Computed values

According to a dielectric-dependent hybrid+SOC, β-Al0.25In0.5Ga1.25O3/β-AlIn0.25Ga0.75O3 on β-Al0.25In0.25Ga1.5O3(−201) (remark: this method failed a lab check: barrier for holes) has a hole barrier from β-Al0.25In0.5Ga1.25O3 into β-AlIn0.25Ga0.75O3 of 0.371 eV.
According to N12, Fe5PtPdNi3 [P4mm] has a V/N of 11.9 Å³/atom.
According to HSE06+SOC, hole carriers in monoclinic ZnSrAs2O7 [P21/c, monoclinic] (remark: The holes are so heavy that they may hop rather than move in bands, which the calculation assumes) has a S at carrier concentration 1e+18 cm⁻³ and T = 600 K of 812 μV K⁻¹, a S at carrier concentration 1e+19 cm⁻³ and T = 600 K of 614 μV K⁻¹, a S at carrier concentration 1e+20 cm⁻³ and T = 600 K of 415 μV K⁻¹ and a S at carrier concentration 1e+21 cm⁻³ and T = 600 K of 217 μV K⁻¹.
At the r²SCAN level, Co2Ga [I4/mmm] shows an enthalpy of formation of -0.07 eV per atom.
According to MACE-MPA-0+D3(BJ) (machine-learned potential), rhombohedral sodium vanadium telluride Na3VTe4 [R3m, rhombohedral] has a C44 of 3.98 GPa, a Poisson's ratio (Voigt–Reuss–Hill average) of 0.438, a longitudinal wave velocity of the polycrystalline aggregate of 2.333 km s⁻¹, a polycrystalline shear wave velocity of 0.775 km s⁻¹ and a Debye temperature from elastic constants of 85.68 K.
At the r²SCAN level, orthorhombic calcium gallium germanide Ca3GaGe3 [Imm2, orthorhombic] shows a Fermi-level DOS projected onto Ca 3d orbitals (per eV per Ca atom) of 0.37, a Fermi-level DOS projected onto Ga 4s orbitals (per eV per Ga atom) of 0.066, a Fermi-level DOS projected onto Ga 4p orbitals (per eV per Ga atom) of 0.33, a Fermi-level DOS projected onto Ge 4s orbitals (per eV per Ge atom) of 0.035 and a Fermi-level DOS projected onto Ge 4p orbitals (per eV per Ge atom) of 0.23.
At the r²SCAN level, orthorhombic PbB5O7F3 [Cmc21, orthorhombic] shows a max. longitudinal piezo coefficient e of 0.45 C m⁻², a longitudinal d_max of 9.2 pC/N, a maximum shear piezoelectric coefficient d of 8.7 pC/N, a magnitude of dh of 8.4 pC/N, an effective g33 along the optimum direction of 121 mV m/N and a largest squared electromechanical coupling coefficient for thickness vibration of 5.1 %.
According to SevenNet-l3i5 (machine-learned potential), tetragonal Cs-Sr-Bi compound CsSrBi [P4/nmm, tetragonal] (at a pressure of 3 GPa) has an isotropic shear modulus μ (Hill approximation) of 4.18 GPa, a Young's modulus (Voigt–Reuss–Hill average) of 11.75 GPa, a C11 of 24.26 GPa, a C12 of 15.91 GPa, a C13 of 18.12 GPa and a C33 of 39.63 GPa.
At the r²SCAN level, tetragonal hafnium iron arsenide HfFeAs [P4/nmm, tetragonal] shows a Fermi-level DOS projected onto Hf 5d orbitals (per eV per Hf atom) of 0.44, a Fermi-level DOS projected onto Fe 3d orbitals (per eV per Fe atom) of 0.37, a Fermi-level DOS projected onto As 4s orbitals (per eV per As atom) of 0.008 and a Fermi-level DOS projected onto As 4p orbitals (per eV per As atom) of 0.048.
According to r²SCAN, CsCl-type PbS has a plasma frequency of 1.69 eV, a root-mean-square Fermi velocity of 3.62 ×10⁵ m/s and a ρ0λ product of 71.9 ×10⁻¹⁶ Ω m².
According to GGA-PBEsol, orthorhombic CuAsTe [Pnma, orthorhombic] (remark: metallic, and in good metals electrons carry most of the heat; the lattice part leaves out scattering by electrons, so may be too high) has a min. optical phonon freq. at Γ (imag. as negative) of 34.85 cm^-1, a lattice thermal conductivity at room temperature, averaged over x, y and z of 6.710 W/(m K) and an orientation-averaged phonon thermal conductivity at room temperature for isotopically pure material of 6.806 W/(m K).
At the HISS level, TaNbAl6 [P4/mmm] (on the lattice of TaNbW6) shows a computed band gap of 0.00 eV.